{"compound": "YMoN3", "space_group": "#15", "system": "CB electrons", "method": "r2SCAN + spin-orbit coupling", "highest power factor over relaxation time (300 K) [×10¹⁰ W/(m K² s)]": 14, "highest power factor over relaxation time (600 K) [×10¹⁰ W/(m K² s)]": 24, "highest power factor over relaxation time (900 K) [×10¹⁰ W/(m K² s)]": 28}
{"compound": "AgGeSiP3", "space_group": "#8", "system": "CB electrons", "method": "r2SCAN + spin-orbit coupling", "remark": "The undoped crystal's own electrons and holes change the coefficient by 10 μV/K or more up to 10²⁰ per cm³ at 300 K, up to 10²⁰ at 600 K and up to 10²⁰ at 900 K, and the second set's often at heavier doping and lower temperature too. Those values hang on the overlap, and on giving electrons and holes the same relaxation time. r2SCAN can close a real gap. HSE06 gives these bands a gap of 0.31 eV", "highest power factor over relaxation time (300 K) [×10¹⁰ W/(m K² s)]": 13, "highest power factor over relaxation time (600 K) [×10¹⁰ W/(m K² s)]": 50, "highest power factor over relaxation time (900 K) [×10¹⁰ W/(m K² s)]": 91}
{"compound": "SrSc2S4", "space_group": "#62", "system": "hole-type charge carriers", "method": "r2SCAN + spin-orbit coupling", "highest power factor over relaxation time (300 K) [×10¹⁰ W/(m K² s)]": 5.0, "highest power factor over relaxation time (600 K) [×10¹⁰ W/(m K² s)]": 16, "highest power factor over relaxation time (900 K) [×10¹⁰ W/(m K² s)]": 27}
{"compound": "KPb2Br5", "space_group": "#140", "system": "CB electrons", "method": "r2SCAN + spin-orbit coupling", "highest power factor over relaxation time (300 K) [×10¹⁰ W/(m K² s)]": 6.4, "highest power factor over relaxation time (600 K) [×10¹⁰ W/(m K² s)]": 13, "highest power factor over relaxation time (900 K) [×10¹⁰ W/(m K² s)]": 18}
{"compound": "spinel CuInSnS4", "space_group": "#74", "system": "hole-type charge carriers", "method": "HSE06 + spin-orbit coupling", "highest power factor over relaxation time (300 K) [×10¹⁰ W/(m K² s)]": 42, "highest power factor over relaxation time (600 K) [×10¹⁰ W/(m K² s)]": 61, "highest power factor over relaxation time (900 K) [×10¹⁰ W/(m K² s)]": 69}
{"compound": "chalcopyrite-type ZnGeP2", "system": "hole-type charge carriers", "method": "HSE06 + spin-orbit coupling", "highest power factor over relaxation time (with a coefficient of at least 100 microvolt per K, 300 K) [×10¹⁰ W/(m K² s)]": 14}
{"compound": "TlBiTe2", "space_group": "R-3m", "system": "holes", "method": "HSE06 + spin-orbit coupling", "highest power factor over relaxation time (with a coefficient of at least 100 microvolt per K, 300 K) [×10¹⁰ W/(m K² s)]": 8.0, "highest power factor over relaxation time (with a coefficient of at least 100 microvolt per K, 600 K) [×10¹⁰ W/(m K² s)]": 34}
{"compound": "SrTeSe2", "space_group": "#6", "system": "CB electrons", "method": "r2SCAN + spin-orbit coupling", "remark": "The undoped crystal's own electrons and holes change the coefficient by 10 μV/K or more up to 10¹⁸ per cm³ at 600 K and up to 10¹⁹ at 900 K, and the second set's often at heavier doping and lower temperature too. Those values hang on the gap, and on giving electrons and holes the same relaxation time. r2SCAN usually makes a gap too narrow. HSE06 gives these bands a gap of 0.78 eV", "highest power factor over relaxation time (with a coefficient of at least 100 microvolt per K, 300 K) [×10¹⁰ W/(m K² s)]": 4.4, "highest power factor over relaxation time (with a coefficient of at least 100 microvolt per K, 600 K) [×10¹⁰ W/(m K² s)]": 14, "highest power factor over relaxation time (with a coefficient of at least 100 microvolt per K, 900 K) [×10¹⁰ W/(m K² s)]": 33}